DFT results

[r2SCAN+rVV10] GaSbO3 in R-3: electric field gradient Vzz at Ga = 0.85 ×10²¹ V/m², asymmetry parameter η of the Ga EFG tensor = 0.00, magnitude of the Ga quadrupole coupling constant = 3.53 MHz, highest NQR transition frequency for Ga = 1.76 MHz, electric field gradient Vzz at Sb = -35.4 ×10²¹ V/m², asymmetry parameter η of the Sb EFG tensor = 0.00
[r²SCAN] Sc2Mn3Si4 in P21/c: electric field gradient Vzz at Sc = 1.43 ×10²¹ V/m², asymmetry parameter η of the Sc EFG tensor = 0.51, magnitude of the Sc quadrupole coupling constant = 7.62 MHz, highest NQR transition frequency for Sc = 1.59 MHz
[r²SCAN] SrFeN3 in Cmcm: electric field gradient Vzz at Sr = 3.76 ×10²¹ V/m², asymmetry parameter η of the Sr EFG tensor = 0.69, magnitude of the Sr quadrupole coupling constant = 27.7 MHz, highest NQR transition frequency for Sr = 4.43 MHz, electric field gradient Vzz at Fe = -3.81 ×10²¹ V/m², asymmetry parameter η of the Fe EFG tensor = 0.14
[r²SCAN] ScGa5 in Cmmm: electric field gradient Vzz at Sc = 0.71 ×10²¹ V/m², asymmetry parameter η of the Sc EFG tensor = 0.13, magnitude of the Sc quadrupole coupling constant = 3.77 MHz, highest NQR transition frequency for Sc = 0.807 MHz